Simulation summary

At the DFT-r2SCAN level, Cs2CaCd2Se4 (C2/m) shows a unit-cell volume of 584.3 Å³ and a number of formula units Z of 2. At the DFT-r2SCAN level, Ca3AlO (Pm-3m) shows a unit-cell volume of 112.3 Å³, a number of atoms in the cell of 5 and a volume per atom of 22.45 Å³. At the r2SCAN+rVV10 level, dehydroxylated pyrophyllite (Al2Si4O11) (P-1) shows a volume of the unit cell (Z = 1) of 217.1 Å³. According to DFT-r2SCAN, La4Ga3 (R-3) has a unit cell volume (hexagonal axes) of 1174 Å³ and a number of formula units Z of 6. At the DFT-r2SCAN level, AgCuZnF6 (P-31c) shows a conventional cell volume (Z = 2) of 231.8 Å³. According to DFT-PBEsol, BaCaMg4Au6 (I4/mmm) has a cell volume V (24 atoms) of 484.3 Å³. At the vdW-DF2 level, Cs2CuCl4 (Pnma) shows a unit-cell volume of 971.3 Å³ and a number of formula units Z of 4. At the DFT-PBEsol level, TiHfGe (P4/nmm) shows a unit-cell volume of 106.7 Å³ and a number of formula units Z of 2. According to EAM (force field), Fe7Ni (Cmmm) has a volume of the conventional unit cell of 187.4 Å³ and a number of atoms in the cell of 16. At the DFT-HSE06 level, CuMoO4-III (remark: not the ground state) shows a unit-cell volume of 137.7 Å³, a number of atoms in the cell of 12 and a volume per atom of 11.47 Å³. At the MS-PBEl level, V2CS (P6_3/mmc) shows a unit cell volume of 90.30 Å³, a number of atoms in the cell of 8 and a volume per atom of 11.29 Å³. According to DFT-r2SCAN, Rb3Cd2PdF9 (P-3m1) has a unit cell volume of 252.8 Å³ and a number of formula units Z of 1. According to PET-OMat-S (machine-learned potential), LaMn2Ge2 (I4/mmm) has a unit cell volume of 182.5 Å³ and a number of formula units Z of 2. According to MS-B86bl, Sc3Ir2Cd3 (P-62m) has a volume of the conventional unit cell of 156.8 Å³ and a number of formula units Z of 1. At the DFT (LDA) level, Mg5S3SeTe (Imm2) shows a cell volume of 500.0 Å³ and a number of atoms in the cell of 20. According to DFT-PBEsol, VW2GeSi5 (I4mm) has a unit-cell volume of 240.3 Å³ and a number of formula units Z of 2. According to DFT-PBEsol, Pb2Zn2SSe3 (Pm) has a volume of the conventional unit cell of 185.2 Å³ and a number of formula units Z of 1. According to SevenNet-l3i5 (machine-learned potential), PuOF (P4/nmm) has a unit cell volume (6 atoms) of 90.41 Å³. At the PBE+U level, AgMn3NbO6 (R-3c) shows a unit cell volume (hexagonal axes, Z = 6) of 849.4 Å³. At the DFT-PBEsol level, Sc3Cu2Al (P4/mmm) shows a volume of the conventional unit cell (6 atoms) of 104.0 Å³. At the OFR2 level, 10H-SiC (P3m1) shows a cell volume (20 atoms) of 208.4 Å³ and a volume per atom of 10.42 Å³. At the DFT-PBEsol level, Zn2SnSiSb4 (I-4) shows a volume of the conventional unit cell of 463.8 Å³ and a number of atoms in the cell of 16. At the HISS level, Hf5C4P (Immm) shows a cell volume V of 269.8 Å³, a number of formula units Z of 2 and a volume per atom of 13.49 Å³. According to r2SCAN+rVV10, anti-Ruddlesden–Popper Ca4As2O has a conventional cell volume of 313.2 Å³ and a number of atoms in the cell of 14.